- RbCu₂BrCl₂ (P2₁/m, No. 11): r2SCAN+rVV10 shifted to the HSE06 gap onset of direct absorption at 1 per μm 3.64 eV, calculated onset above band gap 0.38 eV, onset of direct absorption at 10 per μm 4.83 eV, direct absorption at 589 nm 0.00 per μm, efficiency of an ideal solar cell 0.5 μm thick by direct absorption 1.2 %
- C₆H₄F₈N₂P₄ (P1̄, No. 2): r2SCAN+rVV10 shifted to the HSE06 gap onset of direct absorption at 1 per μm 5.20 eV, calculated onset above band gap 0.05 eV, onset of direct absorption at 10 per μm 5.25 eV, direct absorption at 589 nm 0.00 per μm, efficiency of an ideal solar cell 0.5 μm thick by direct absorption 0.0 %
- KSrInCl₆ (P3̄1c, No. 163): r2SCAN+rVV10 shifted to the HSE06 gap onset of direct absorption at 1 per μm 5.35 eV, calculated onset above band gap 0.05 eV, onset of direct absorption at 10 per μm 5.63 eV, direct absorption at 589 nm 0.00 per μm, efficiency of an ideal solar cell 0.5 μm thick by direct absorption 0.0 %
- Ca₂PbI₆ (R3̄m, No. 166): r2SCAN+rVV10 shifted to the HSE06 gap onset of direct absorption at 1 per μm 3.61 eV, calculated onset above band gap 0.30 eV, onset of direct absorption at 10 per μm 4.05 eV, direct absorption at 589 nm 0.00 per μm, efficiency of an ideal solar cell 0.5 μm thick by direct absorption 1.2 %
- K2CdGeSe4 (I-42m): r2SCAN+rVV10 shifted to the HSE06 gap onset of direct absorption at 1 per μm 3.24 eV, calculated onset above band gap 0.58 eV, onset of direct absorption at 10 per μm 3.47 eV, direct absorption at 589 nm 0.00 per μm, efficiency of an ideal solar cell 0.5 μm thick by direct absorption 2.7 %
- SrIn2(P2O7)2 (C2/c): r2SCAN shifted to the HSE06 gap onset of direct absorption at 1 per μm 6.78 eV, calculated onset above band gap 0.92 eV, onset of direct absorption at 10 per μm 7.61 eV, direct absorption at 589 nm 0.00 per μm, efficiency of an ideal solar cell 0.5 μm thick by direct absorption 0.0 %
- beta-strontium imide: r2SCAN shifted to the HSE06 gap onset of direct absorption at 1 per μm 3.48 eV, calculated onset above band gap 0.31 eV, onset of direct absorption at 10 per μm 3.80 eV, direct absorption at 589 nm 0.00 per μm, efficiency of an ideal solar cell 0.5 μm thick by direct absorption 1.3 %
- NaFeW2O8 (P2/c): r2SCAN+U shifted to the HSE06 gap onset of direct absorption at 1 per μm 3.89 eV, calculated onset above band gap 0.19 eV, onset of direct absorption at 10 per μm 4.24 eV, direct absorption at 589 nm 0.00 per μm, efficiency of an ideal solar cell 0.5 μm thick by direct absorption 0.2 %
- CsRb2Ba2Br7 (Imm2): r2SCAN+rVV10 shifted to the HSE06 gap onset of direct absorption at 1 per μm 5.53 eV, calculated onset above band gap 0.21 eV, onset of direct absorption at 10 per μm 6.25 eV, direct absorption at 589 nm 0.00 per μm, efficiency of an ideal solar cell 0.5 μm thick by direct absorption 0.0 %
- (NH₄)₂Nd₂(CO₃)(C₂O₄)₃·2H₂O (P1̄, No. 2): r2SCAN+rVV10 shifted to the HSE06 gap (remark: 4f levels left out) onset of direct absorption at 1 per μm 5.41 eV, calculated onset above band gap 0.35 eV, onset of direct absorption at 10 per μm 6.27 eV, direct absorption at 589 nm 0.00 per μm, efficiency of an ideal solar cell 0.5 μm thick by direct absorption 0.0 %
- Rb₂Zn(H₂P₂O₇)₂·2H₂O (P1̄, No. 2): r2SCAN shifted to the HSE06 gap onset of direct absorption at 1 per μm 7.87 eV, calculated onset above band gap 0.78 eV, onset of direct absorption at 10 per μm 8.99 eV, direct absorption at 589 nm 0.00 per μm, efficiency of an ideal solar cell 0.5 μm thick by direct absorption 0.0 %
- SrZnSn(PO₄)₂ (P1̄, No. 2): r2SCAN shifted to the HSE06 gap onset of direct absorption at 1 per μm 4.53 eV, calculated onset above band gap 0.01 eV, onset of direct absorption at 10 per μm 4.54 eV, direct absorption at 589 nm 0.00 per μm, efficiency of an ideal solar cell 0.5 μm thick by direct absorption 0.0 %
- Rb₂Sn₂Ge₂O₇ (P3̄m1, No. 164): r2SCAN shifted to the HSE06 gap onset of direct absorption at 1 per μm 4.10 eV, calculated onset above band gap 0.61 eV, onset of direct absorption at 10 per μm 4.16 eV, direct absorption at 589 nm 0.00 per μm, efficiency of an ideal solar cell 0.5 μm thick by direct absorption 0.0 %
- Mg2VO3 (P-3m1): r2SCAN+U shifted to the HSE06 gap onset of direct absorption at 1 per μm 4.06 eV, calculated onset above band gap 0.91 eV, onset of direct absorption at 10 per μm 4.26 eV, direct absorption at 589 nm 0.00 per μm, efficiency of an ideal solar cell 0.5 μm thick by direct absorption 0.1 %
- orthorhombic zirconium phosphate tungstate: r2SCAN shifted to the HSE06 gap onset of direct absorption at 1 per μm 5.38 eV, calculated onset above band gap 0.09 eV, onset of direct absorption at 10 per μm 5.84 eV, direct absorption at 589 nm 0.00 per μm, efficiency of an ideal solar cell 0.5 μm thick by direct absorption 0.0 %
- NaTbF₄ (I4₁/amd, No. 141): r2SCAN shifted to the HSE06 gap (remark: 4f levels left out) onset of direct absorption at 1 per μm 9.63 eV, calculated onset above band gap 0.41 eV, onset of direct absorption at 10 per μm 10.05 eV, direct absorption at 589 nm 0.00 per μm, efficiency of an ideal solar cell 0.5 μm thick by direct absorption 0.0 %